First-principles data

Task: estimate the r²SCAN result for the Sr-Pd-Cu-Sn compound SrPd4CuSn2 in #166.
Answer: mean Bader basin volume (Sr) 19.9 Å³, mean Bader basin volume (Pd) 21.1 Å³, mean Bader basin volume (Cu) 11.6 Å³ and mean Bader basin volume (Sn) 20.3 Å³

Q: What does r²SCAN give for GeN2SnTi4 in #187?
A: The field gradient Vzz (Sn) is -26.1 ×10²¹ V/m², the field gradient's asymmetry (Sn) is 0.00, the field gradient Vzz (Ge) is -19.3 ×10²¹ V/m², the field gradient's asymmetry (Ge) is 0.00, the quadrupole coupling size (Ge) is 91.7 MHz and the highest NQR line (Ge) is 15.3 MHz.